When a (2 0 1) slab of Zr₂Ta₂C₃ (space group C2/m) is calculated with r2SCAN, the WF is 3.70 eV.